First-principles data

## dittmarite-type NH4CoPO4·H2O (010), outermost layer 2 H, subsurface N, 2 H and O
r2SCAN+U+rVV10 results
energy per unit area to cleave the crystal: 56.3 meV/Å^2
mean in-plane tensile surface stress: 0.2 N/m